DFT results

## yttrium titanium iridium phosphide Y$_2$TiIr$_4$P$_3$ in P-4m2, tetragonal
r2SCAN meta-GGA results
ε$_2$^inter(3 eV): 17
ε$_2$^inter(5 eV): 10

## quartz (silicon(IV) oxide) in P3$_2$21, trigonal, B–B defect pair ($\mathrm{B_{Si}}$–$\mathrm{B_{Si}}$)
HSE06 hybrid DFT results
remark: the host may rearrange around B_Si–B_Si(0)
charge-state transition level (0/-) referenced to the VBM: 3.23 eV
charge-state transition level (0/-) under the CBM: 4.55 eV

## Fe-Ni compound FeNi$_5$ in Pmmm, orthorhombic, +3.38% shear strain between [001] and [010]
DFT (PBEsol) results
density of states N(E) averaged over approximately E$_F$ ± 0.2 eV: 1.150 states/eV per atom
spin polarization near E$_F$: -70.38 %
largest single-site spin moment (m$_{max}$): 2.639 Bohr magnetons
strain energy per atom: 5.693 meV atom⁻¹
shear stress σ$_s$: 5.154 GPa

## Ir-Zn-Ga compound IrZn$_4$Ga in C2/c, monoclinic
r2SCAN meta-GGA results
plasma frequency ω$_p$: 2.73 eV
√⟨v_F²⟩: 5.21 ×10⁵ m/s
ρ$_{0λ}$ product: 37.0 ×10⁻¹⁶ Ω m²
lowest plasma frequency ω$_p$: 2.44 eV
largest principal value of ω$_p$: 3.00 eV
electrical resistivity times electron mean free path (ρ·λ) for transport along the best axis: 34.3 ×10⁻¹⁶ Ω m²